Simulation summary

- Ta3Mn2 (R-3m): DFT (LDA) unit cell volume (hexagonal axes) 216.6 Å³, number of atoms in the cell 15, volume per atom 14.44 Å³
- AgNiSrSi₂ (F222): DFT-r2SCAN unit cell volume (Z = 4) 364.0 Å³
- HfAs (Fm3̄m): DFT-r2SCAN unit cell volume (Z = 4) 156.7 Å³, volume per atom 19.59 Å³
- La2PtCu3 (Fmmm): DFT-r2SCAN cell volume V 1012 Å³, number of atoms in the cell 48, volume per atom 21.08 Å³
- Ga₆In₂As₃PSb₄ (Fmm2): DFT-PBEsol unit cell volume 1702 Å³, number of formula units Z 4
- TaGa (P21/m): DFT-HSE06 unit cell volume 64.94 Å³, number of formula units Z 2
- RbB₂AsO₆ (R3̄): DFT-r2SCAN volume of the unit cell (hexagonal axes) 367.8 Å³, number of atoms in the cell 30, volume per atom 12.26 Å³
- NiMn₂PdPt₂Fe₂ (C2/m): DFT-PBEsol unit cell volume (Z = 2) 208.1 Å³
- GaIn₃O₆ (R3): DFT (LDA) conventional cell volume (hexagonal axes) 348.5 Å³, number of formula units Z 3
- BiAgNa₂S₄ (I4̄): DFT-HSE06 unit cell volume (Z = 2) 448.6 Å³, volume per atom 28.04 Å³
- In3Al2SbAs4 (R3m): GFN1-xTB (tight binding) unit cell volume (hexagonal axes) 776.8 Å³, number of formula units Z 3
- SnHf₂Sc (Cmcm): DFT-r2SCAN cell volume V 373.6 Å³, number of formula units Z 4, volume per atom 23.35 Å³